Computed values

Q: What does HSE06+SOC give for free carriers (electrons) in La3BO3N2 [Pnma]?
A: The Seebeck coefficient S at T = 600 K and doping concentration 1e+18 cm⁻³ is -520 μV/K, the Seebeck coefficient S at T = 600 K and doping concentration 1e+19 cm⁻³ is -324 μV/K and the Seebeck coefficient S at T = 600 K and doping concentration 1e+20 cm⁻³ is -145 μV/K.

Task: estimate the HSE06+SOC result for free carriers (electrons) in barium strontium magnesium fluoride (Ba3SrMg4F16) [Cm].
Answer: Seebeck coefficient S at T = 600 K and doping concentration 1e+18 cm⁻³ -504 μV/K, Seebeck coefficient S at T = 600 K and doping concentration 1e+19 cm⁻³ -308 μV/K and Seebeck coefficient S at T = 600 K and doping concentration 1e+20 cm⁻³ -131 μV/K

Task: estimate the r²SCAN+SOC result for free carriers (electrons) in nevskite (bismuth monoselenide) (remark: The undoped crystal's own electrons and holes change the coefficient by 10 μV/K or more up to 10²⁰ per cm³ at 300 K, up to 10²⁰ at 600 K and up to 10²⁰ at 900 K, and the second set's often at heavier doping and lower temperature too. Those values hang on the overlap, and on giving electrons and holes the same relaxation time. r2SCAN can close a real gap. HSE06 gives these bands no gap).
Answer: Seebeck coefficient S at T = 600 K and doping concentration 1e+18 cm⁻³ -40 μV/K, Seebeck coefficient S at T = 600 K and doping concentration 1e+19 cm⁻³ -44 μV/K and Seebeck coefficient S at T = 600 K and doping concentration 1e+20 cm⁻³ -70 μV/K

Task: estimate the r²SCAN+SOC result for free carriers (electrons) in strontium metaniobate (SrNb2O6) [Pbam].
Answer: Seebeck coefficient S at T = 600 K and doping concentration 1e+18 cm⁻³ -599 μV/K, Seebeck coefficient S at T = 600 K and doping concentration 1e+19 cm⁻³ -401 μV/K, Seebeck coefficient S at T = 600 K and doping concentration 1e+20 cm⁻³ -212 μV/K and Seebeck coefficient S at T = 600 K and doping concentration 1e+21 cm⁻³ -67 μV/K